With SevenNet-0+D3(BJ) (machine-learned potential), we obtain for Ba$_{2}$ZrTiO$_{6}$ in Pmm2 a unit cell volume of 140.0 Å³ and a number of formula units Z of 1. With SevenNet-0 (machine-learned potential), we obtain for tantalum pentoxide in Pmmn a unit cell volume of 198.1 Å³ and a number of atoms in the cell of 14. Calculations on La$_{2}$Ru$_{2}$Ga in C2/c with r²SCAN yield a unit cell volume (20 atoms) of 441.4 Å³. With GGA-PBEsol, we obtain for In3AlN4 in P3m1 a unit cell volume of 113.6 Å³ and a number of formula units Z of 1. Calculations on Li$_{2}$AgIn in F-43m with vdW-DF-C09 yield a unit cell volume of 275.6 Å³, a number of atoms in the cell of 16 and a volume per atom of 17.23 Å³. With SCAN+rVV10, we obtain for SnB$_{2}$O$_{3}$F$_{2}$ in P31m a unit cell volume (Z = 1) of 81.10 Å³. Calculations on W$_{2}$VGeSi$_{5}$ in Cm with MACE-MPA-0 (machine-learned potential) yield a unit cell volume of 243.5 Å³, a number of formula units Z of 2 and a volume per atom of 13.53 Å³. Calculations on magnesium selenide in P4$_{2}$/mnm with optB88-vdW yield a unit cell volume of 221.0 Å³ and a number of formula units Z of 4.